Computed values

SrVOF5 in Pbcm by r2SCAN → energy separation to the next conduction band 0.00 eV, mh* 23 m_e, density-of-states mass md* for holes 14 m_e, 300 K effective density of valence-band states NV 1.4e+21 cm⁻³, energy offset between the first and second valence bands 0.00 eV